PET-OMAD-S (machine-learned potential) predicts that PbTeZr (P4/nmm) has a lowest optical phonon at the zone centre (negative if imaginary) of 58.59 cm⁻¹, a mean linear thermal expansion coefficient at 300 K of 11.98 10⁻⁶/K, a thermal expansion coefficient across the c axis at 300 K of 12.49 10⁻⁶/K, a thermal expansion coefficient along the c axis at 300 K of 10.96 10⁻⁶/K, a mean Grüneisen parameter at 300 K of 1.872 and a heat capacity at constant pressure at 300 K of 74.28 J/(mol K).
r²SCAN+U predicts that CrF4In2 (I4/mmm) has an energy above hull of 179 meV/atom, a states at Fermi level of 0.19 per eV per atom, an unenhanced Sommerfeld coefficient of 3.15 mJ/(mol K²) and a density of 4.87 g/cm³.